Computed values

According to r2SCAN+U, TiV2O7 (P21/c) has a total spin moment of 0.00 μB/formula unit. According to r2SCAN+rVV10, NaPt3B (Pm-3m) has a net magnetic moment of 0.00 μB/formula unit. At the r2SCAN level, Zn2SnSiN4 (Pmn2_1, #31) shows a total magnetic moment of 0.00 μB per formula unit. At the r2SCAN level, Sr2InGe3 (Pnma, #62) shows a magnetic moment per formula unit of 0.00 μB.